Computed values

## CoAgAl5 in R3m, #160
PBEsol results
remark: doubtful: two programs disagree under PBEsol
net magnetic moment: 0.47 μB per formula unit

## MnFe5Ni4 in Pmmm, #47
PBEsol results
remark: doubtful; another spin order may be lower
magnetic moment: 11.65 μB per formula unit